First-principles data

r²SCAN+rVV10 run on CsCdInTe3 in C2/c finished: volume of the unit cell = 3853 Å³, number of atoms in the cell = 96
rev-vdW-DF2 run on Mo3NbS8 in P-6m2 finished: cell volume V = 219.0 Å³, number of formula units Z = 1
r²SCAN run on CsRh3S6 in P-31m finished: volume of the conventional unit cell = 264.3 Å³, number of atoms in the cell = 10
r²SCANh run on MgGa2SnN4 in I-42m finished: cell volume V (Z = 2) = 199.5 Å³, volume per atom = 12.47 Å³
GGA-PBEsol run on BaSr3O4 in Cmmm finished: conventional cell volume = 285.6 Å³, number of formula units Z = 2
HSE run on CaAgF5 in P-1 finished: cell volume V = 235.2 Å³, number of formula units Z = 2
r²SCAN run on Ca4Zn3CdSi4 in Imm2 finished: unit cell volume = 521.0 Å³, number of formula units Z = 2
r²SCAN run on RbYSeTe in R3m finished: unit cell volume (hexagonal axes) = 408.0 Å³, number of atoms in the cell = 12
HSE06+D3 run on Hf2N2IBr in Pmm2 finished: unit cell volume (6 atoms) = 130.0 Å³, volume per atom = 21.67 Å³
LDA run on La2BiTe in Cmme finished: cell volume V (Z = 8) = 1070 Å³
r²SCAN run on TaO(PO4) in Imm2 finished: volume of the unit cell = 164.5 Å³, number of formula units Z = 2
PET-MAD-S 1.6 (machine-learned potential) run on Mg3Cd2HgTe6 in P3m1 finished: unit cell volume = 415.0 Å³, number of atoms in the cell = 12, volume per atom = 34.59 Å³
GGA-PBEsol run on Sc6Sn2C in Fm-3m finished: cell volume V = 718.1 Å³, number of formula units Z = 4
PET-OMat-S (machine-learned potential) run on O3-type NaCoO2 finished: conventional cell volume (hexagonal axes) = 115.4 Å³, number of formula units Z = 3
r²SCAN run on Y2InGaS6 in P-6m2 finished: unit-cell volume (10 atoms) = 237.4 Å³, volume per atom = 23.74 Å³
r²SCAN run on 2H-AgNiO2 in P63/mmc finished: cell volume = 90.48 Å³, number of atoms in the cell = 8
PBE+U run on Ca3CoVO6 in C2/c finished: unit cell volume = 534.2 Å³, number of formula units Z = 4
optB88-vdW run on Si2CGe in P63mc finished: volume of the unit cell = 125.6 Å³, number of formula units Z = 2
PET-OMat-S (machine-learned potential) run on Mn3Fe3Ga2 in C2/m finished: volume of the unit cell (16 atoms) = 195.2 Å³
r²SCAN run on Ni5SnAs2 in Immm finished: unit cell volume = 214.6 Å³, number of atoms in the cell = 16, volume per atom = 13.41 Å³
MACE-MPA-0 (machine-learned potential) run on Ti3Co3SiGe2 in P-62c finished: cell volume V (Z = 2) = 243.7 Å³
r²SCAN run on ZnMn2S4 in Fd-3m finished: conventional cell volume (56 atoms) = 1034 Å³
r²SCAN+rVV10 run on SmMoO4Cl in C2/m finished: unit cell volume = 502.3 Å³, number of atoms in the cell = 28
GGA-PBEsol run on Cd4SnSTe2Se2 in C2/m finished: cell volume V (Z = 2) = 488.9 Å³
r²SCAN+D3(BJ)-ATM run on Ti2ZrRuN4 in P-6m2 finished: unit-cell volume (8 atoms) = 83.35 Å³
LDA run on Sb4Si3O12 in I-43d finished: unit cell volume = 1030 Å³, number of formula units Z = 4
rev-vdW-DF2 run on InB5N6 in Cm finished: volume of the unit cell = 212.7 Å³, number of atoms in the cell = 24
BEEF-vdW run on Cr3CoGa2 in P4/mmm finished: conventional cell volume = 76.98 Å³, number of atoms in the cell = 6
GGA-PBEsol run on Co3PdNi in Cmcm finished: volume of the unit cell (Z = 4) = 228.0 Å³
r²SCAN run on Ca3InN in Pm-3m finished: cell volume (Z = 1) = 119.5 Å³
r²SCAN run on SrCu in R-3m finished: conventional cell volume (hexagonal axes, Z = 6) = 375.0 Å³
LDA run on MgCuO2 in Cmme finished: conventional cell volume (Z = 4) = 143.9 Å³